[PET-MAD-S 1.6 (machine-learned potential)] CuAlGaS3Br in Cm, #8: heat of formation = -0.97 eV atom⁻¹
[r2SCAN] SrMgSi in P63/mmc, #194: heat of formation = -0.40 eV atom⁻¹
[PET-OMat-S (machine-learned potential)] Ag3VSe4 in P-43m, #215: heat of formation = -0.35 eV atom⁻¹
[HSE06] Ba2ScFeO6 in Fm-3m, #225 (remark: not the ground state): heat of formation = -2.48 eV atom⁻¹
[HSE06] Ag2S3 in Fdd2, #43 (remark: doubtful: it includes the strain energy of another functional's geometry): heat of formation = 0.36 eV atom⁻¹
[r2SCAN] HfZr2Zn in P4/mmm, #123: heat of formation = -0.14 eV atom⁻¹
[r2SCAN+rVV10] C18H10Cl2O2 in P-1, #2: heat of formation = -0.05 eV atom⁻¹
[PET-OMat (a learned potential that was trained on PBE), at its own relaxed structure and not DFT's] CaF2 in Fm-3m: heat of formation = -3.92 eV atom⁻¹ [experimental value: formation enthalpy = -4.2134 eV/atom]
[r2SCAN] AlIrO3 in Pc: heat of formation = -1.96 eV atom⁻¹
[HSE06] SrSnS2 in R-3m, #166: heat of formation = -1.28 eV atom⁻¹
[r2SCAN] PtAuAl2 in P21/c, #14: heat of formation = -0.74 eV atom⁻¹
[r2SCAN] TiTe in P-6m2: heat of formation = -0.72 eV atom⁻¹
[r2SCAN] MgInCrS4 in Imma, #74: heat of formation = -1.12 eV atom⁻¹
[r2SCAN] Ti2VMo in Fm-3m, #225: heat of formation = -0.05 eV atom⁻¹
[r2SCAN+rVV10] Al2BiSb in I-42d, #122: heat of formation = -0.10 eV atom⁻¹
[r2SCAN-L] Ca2Ag in I4/mmm (remark: doubtful: it includes the strain energy of another functional's geometry): heat of formation = -0.19 eV atom⁻¹
[PBEsol] Hf5Si2N3 in R-3m: heat of formation = -1.36 eV atom⁻¹
[r2SCAN+U] Li2FeAlO4 in Pc, #7: heat of formation = -2.46 eV atom⁻¹
[r2SCAN] Y2CoPt3Ge4 in P-4m2, #115: heat of formation = -0.85 eV atom⁻¹
[HSE06+D3(BJ)] C16H8O3 in P212121, #19 (remark: doubtful: it includes the strain energy of another functional's geometry): heat of formation = -0.07 eV atom⁻¹
[HSE06] CsKAgSb in P21/m, #11: heat of formation = -0.46 eV atom⁻¹
[PET-OMat-S (machine-learned potential)] InAl3N3As in Cm, #8: heat of formation = -0.62 eV atom⁻¹
[r2SCAN] CaMg2Ti2O7 in Cmc21, #36: heat of formation = -3.23 eV atom⁻¹
[rVV10] K4Ge(P2S6)2 in C2/c: heat of formation = -0.69 eV atom⁻¹
[r2SCAN+rVV10] Y5Si2Sb2 in Cmce, #64: heat of formation = -1.09 eV atom⁻¹
[LDA] NbSBr2 in C2, #5: heat of formation = -1.13 eV atom⁻¹
[PBEsol] ordered Zr0.75Ti0.25N in P-6m2, #187: heat of formation = -1.87 eV atom⁻¹
[r2SCAN] SrIrPtSn2 in P4/nmm, #129: heat of formation = -0.67 eV atom⁻¹
[r2SCAN+rVV10] C8H24N4P4 in I41/a, #88: heat of formation = -0.27 eV atom⁻¹
[r2SCAN] SrCaPtAg in F-43m, #216: heat of formation = -0.56 eV atom⁻¹
[r2SCAN] Sc2RuCu in Fm-3m: heat of formation = -0.49 eV atom⁻¹
[r2SCAN] Zr6Bi2As in P-62m, #189: heat of formation = -0.64 eV atom⁻¹